DFT results

Formula, Space group, Case, Method, Remark, Result
cesium vanadium sulfide (CsVS3), "P-1, #2", -, PBEsol+DMFT, -, largest persistent d-electron local moment in the paramagnet 0.602 μB; max. instantaneous d moment 1.838 μB; mass enhancement m*/m 1.813
intermetallic MnCu5Zn8, "C2, #5", -, DFT (r2SCAN), -, 3d-projected electron count per Mn site in the occupied bands 5.6; band center ε_3d − EF of occupied Mn states -3.41 eV; 3d-projected electron count per Cu site in the occupied bands 9.8; band center ε_3d − EF of occupied Cu states -3.25 eV; 3d-projected electron count per Zn site in the occupied bands 10; band center ε_3d − EF of occupied Zn states -7.66 eV
cesium copper uranium selenide (CsCuUSe3), "Cmcm, #63", -, r²SCAN+rVV10, -, magnetic moment at the Cu site -0.05 μB; magnetic moment at the U site 2.01 μB
intermetallic Ba2AgZn7, "P-4m2, #115", -, DFT (r2SCAN), -, formation energy -0.19 eV per atom
MnRu3In4Sn4, P4, -, DFT-PBEsol, -, density of states N(E) averaged over approximately EF ± 0.4 eV 0.699 states/eV per atom; spin polarization near the Fermi level -8.44 %; largest atomic spin magnetic moment 2.777 μB; mixing enthalpy with respect to P4/mbm RuInSn and P4/mbm MnInSn 2.161 meV per atom
tantalum ruthenium silicide (TaRu5Si4), "P4/mmm, #123", "biaxial ε∥ = +0.75%, (110) plane", hybrid DFT (HSE06), -, cell volume per atom 12.9 Å^3/atom
intermetallic W5RuIr6, "Immm, #71", -, DFT (r2SCAN), -, ħω_p 4.90 eV; r.m.s. Fermi speed 5.07 ×10⁵ m/s; figure of merit ρ0λ 11.7 ×10⁻¹⁶ Ω m²; min. plasma freq. 4.24 eV; maximum plasma energy ħω_p 5.49 eV; resistivity–mean free path product along the best axis 9.30 ×10⁻¹⁶ Ω m²
KBaB5O9, "P2_1/c, #14", at 300 kelvin, DFT (r2SCAN), -, intragrain lattice thermal conductivity along a for a grain size of 100 nm 2.0 W/m-K; lattice contribution to the thermal conductivity along b within one grain of size 100 nm 1.3 W/m-K; c-axis lattice thermal conductivity of a single 100 nm grain 0.76 W/m-K
Sr2Pt4Ge3Si, P-4m2, -, DFT (r2SCAN), -, incompressibility 112 GPa
calcium vanadium nickel phosphide (CaVNiP2), "I-4m2, #119", -, r²SCAN + spin-orbit coupling, -, V orbital moment for magnetization along the c axis -0.006 μB; Ni orbital moment for magnetization along the c axis 0.010 μB; local orbital moment on V for spin quantisation along the a axis -0.010 μB; local orbital moment on Ni for spin quantisation along the a axis 0.006 μB
inverse spinel Zn2SnO4, "Imma, #74", native zinc interstitial, hybrid DFT (HSE06), further charges may be stable, (1+/2+) charge transition level above the VBM 2.71 eV; (1+/2+) charge transition level below the CBM 0.11 eV; (0/1+) charge transition level above the VBM 2.79 eV; (0/1+) charge transition level below the CBM 0.03 eV
intermetallic Sc3RhCu2, "P-3m1, #164", -, DFT (r2SCAN), -, R at λ = 450 nm 31 %; R at λ = 550 nm 40 %; R at λ = 633 nm 47 %; R at λ = 650 nm 50 %